Calculated properties

With DFT-r2SCAN, we obtain for AgPt$_2$Rh in #123 an Im ε$_{inter}$ at ħω = 3 eV of 12 and an Im ε$_{inter}$ at ħω = 5 eV of 4.6.